FeMoCo₁₆ (C2/m, no. 12); r²SCAN+rVV10 (remark: doubtful: it includes the strain energy of another functional's geometry); formation energy: 0.05 eV atom⁻¹
Ag₄Zn (C2/m, no. 12); DFT-r2SCAN; formation energy: -0.01 eV atom⁻¹
W4IrAl2 (I4/mmm); SCAN; formation energy: -0.29 eV atom⁻¹
Ca4GeTe3S2 (P1); PET-OMAD-S (machine-learned potential); formation energy: -1.47 eV atom⁻¹
Tl₄Er₃ScS₈ (R3̄m, no. 166); r²SCAN+rVV10; formation energy: -1.70 eV atom⁻¹
ScGaAl₂N₄ (Cm, no. 8); DFT-r2SCAN; formation energy: -1.41 eV atom⁻¹
Fe4Ni (I4/m); DFT-r2SCAN; formation energy: -0.05 eV atom⁻¹
Sc₃GaAlN₅ (I4mm, no. 107); DFT (LDA); formation energy: -1.74 eV atom⁻¹
NbAuB (P6̄2m, no. 189); MACE-MPA-0 (machine-learned potential); formation energy: 0.06 eV atom⁻¹
WCu (P-1); DFT-HSE06 (remark: doubtful: it includes the strain energy of another functional's geometry); formation energy: 0.51 eV atom⁻¹
La₆SnS₅ (C2/m, no. 12); r²SCAN+rVV10; formation energy: -2.18 eV atom⁻¹
Li₃Ca₂NbO₆ (C2/m, no. 12); DFT-r2SCAN; formation energy: -2.78 eV atom⁻¹